Calculated properties

[r2SCAN meta-GGA] CoMn3Rh12 (P4/mmm): number of 3d electrons per manganese atom in filled states = 5.5, normalized first moment of the occupied Mn 3d projected density of states about E_F = -2.85 eV, number of 3d electrons per cobalt atom in filled states = 7.5, normalized first moment of the occupied Co 3d projected density of states about E_F = -3.04 eV, number of 4d electrons per rhodium atom in filled states = 8.3, normalized first moment of the occupied Rh 4d projected density of states about E_F = -2.88 eV
[r2SCAN meta-GGA] monazite-type AsBiO4(010), outermost layer half a plane of O, subsurface O, BiO, As, O, O, As, BiO, O, 2 O and O: outward displacement of the outermost O atoms relative to the slab centre = -0.23 Å
[HSE06 hybrid DFT] C17H19NO2S (Cc): theoretical energy gap = 3.82 eV
[LDA+U] IrO10Si4 (P4/ncc): net magnetic moment μ = 0.20 μ_B/atom
[r2SCAN+U+rVV10] Cl5CrKMn (C2/c): ΔE_hull = 50 meV atom⁻¹, density ρ = 2.60 g cm⁻³
[DFT (PBEsol)] Br4Fr3K (Cmmm), uniaxially strained by -3% along [010]: theoretical energy gap = 3.67 eV
[r2SCAN+rVV10] wurtzite AlSb, 600 K: phonon frequency below which 50% of the heat is carried for a grain size of 100 nm = 72 cm-1, phonon frequency below which 90% of the heat is carried for a grain size of 100 nm = 115 cm-1
[r2SCAN meta-GGA] Y2RhSi2 (C2/m), (010) surface, 4.2 Å film: surface formation energy = 1.69 J/m²
[r2SCAN+U] FeAlF6 (P-31c): ΔE_hull = 30 meV atom⁻¹, density ρ = 3.71 g cm⁻³
[r2SCAN+U] Ba2NbO6U (C2/m): mean net atomic charge of Ba from Bader analysis = 1.56 e, mean net atomic charge of U from Bader analysis = 2.44 e, mean net atomic charge of Nb from Bader analysis = 2.55 e, mean net atomic charge of O from Bader analysis = -1.35 e
[r2SCAN meta-GGA] Ni8Pt (P-3m1): theoretical energy gap = 0.00 eV
[r2SCAN+rVV10] HfGeS3 (Pnma), at 300 K: phonon frequency below which 50% of the heat is carried for a grain size of 100 nm = 63 cm-1, phonon frequency below which 90% of the heat is carried for a grain size of 100 nm = 118 cm-1
[r2SCAN meta-GGA] VFeNiGa (F-43m): formation energy per atom = -0.24 eV atom⁻¹
[r2SCAN+U and HSE06] TiNbO4 (C2/m): static relative permittivity = 19.9
[r2SCAN+rVV10] CsAlThS4 (P21/m): conduction-band density-of-states effective mass = 2.6 m_e, 300 K effective density of conduction-band states N_C = 1e+20 per cm³, energy difference between the first and second conduction bands = 0.29 eV, hole effective mass m_h* = 0.79 m_e, DOS effective mass m*_DOS (holes) = 2.3 m_e, valence-band effective DOS at 300 K = 8.5e+19 per cm³
[r2SCAN+U+rVV10] CrI3 (C2/m): area-normalized exfoliation energy = 13.8 meV Å⁻², exfoliation energy = 71 meV atom⁻¹, ionization potential (IP) of the isolated layer = 6.12 eV, single-layer electron affinity = 4.74 eV
[r2SCAN meta-GGA] InRu2Y6(011) (Immm), outermost layer half a plane of In, subsurface Y: surface formation energy = 1.20 J/m²
[r2SCAN+rVV10] AgIn3Sb2Te2 (P-4m2): K_0 = 45 GPa
[r2SCAN meta-GGA] Mn2P2S7 (C2): heat capacity per unit mass at constant volume and 298 K = 0.592 J/(g K)
[r2SCAN+rVV10] Fd-3m LaNi2(111) on P63/mmc GaSe(0001): shortest interatomic distance across the interface = 2.31 Å, interface dipole barrier = -2.29 eV
[r2SCAN+rVV10] Np2Rb2Se6Sn (C2/m): hole effective mass along [010] = 3.1 m_e, hole effective mass along the a axis = 7.3 m_e
[r2SCAN meta-GGA] Zr2Ru5GaSi2 (P4/mbm): 450 nm reflectance = 51 %, 550 nm reflectance = 50 %, 633 nm reflectance = 52 %, 650 nm reflectance = 53 %
[r2SCAN+rVV10] As3Ir4Sb9(10-11) (R3): surface formation energy = 1.34 J/m²
[DFT (PBEsol)] Al6NiPt2 (P-3m1), wavelength: 532, thickness: 10: minimum plasma energy over polarizations = 6.98 eV, ratio of the two largest principal plasma energies (smaller/larger) = 1, reflectivity R(λ = 532 nm) = 54 %, LSPR quality factor −ε′/ε″ (λ = 532 nm) = 0.74, lightness index L* = 83, a* (CIE 1976 L*a*b*) = 7
[PET-OMAD-S+D3(BJ) (machine-learned potential)] Mg2SnSiN4 (Cm), 1 + 1 superlattice: V/N = 12.1 A^3/atom
[r2SCAN+rVV10] AgSe3SrY (P21/m): average Bader volume of Ag = 19.4 Å3, average Bader volume of Sr = 19.5 Å3, average Bader volume of Y = 15.0 Å3, average Bader volume of Se = 33.9 Å3
[r2SCAN meta-GGA] Nb3P (P42/n): Nb 4d PDOS at E_F (states/eV/Nb atom) = 0.72, P 3p PDOS at E_F (states/eV/P atom) = 0.097
[r2SCAN meta-GGA] LaAuGa3 (I-4m2): ε″ (interband, 0.5 eV) = 27, ε″ (interband, 0.75 eV) = 35, ε″ (interband, 1 eV) = 45, ε″ (interband, 1.25 eV) = 32, ε″ (interband, 1.5 eV) = 25, ε″ (interband, 2 eV) = 31
[r2SCAN+rVV10] Br6ClSTa3 (P3m1): electron eff. mass (ab plane) = 6.4 m_e, effective mass of electrons along the crystallographic c axis = 1.3 m_e
[r2SCAN meta-GGA] Ga2Mg (R32): 300 K lattice-scattering resistivity in the basal plane = 18.18 uOhm cm, c-axis ρ_e-ph at 300 K = 16.80 uOhm cm, λ_ep = 1.421, mean free path l_e of conduction electrons at 300 K = 4.560 nm
[r2SCAN meta-GGA] tetragonal perovskite O3SrZr(101), outermost layer half a plane of SrO, subsurface O: theoretical surface band gap = 3.78 eV
[r2SCAN+U] CMnO3 (Pnma): net magnetic moment μ = 0.00 μ_B/atom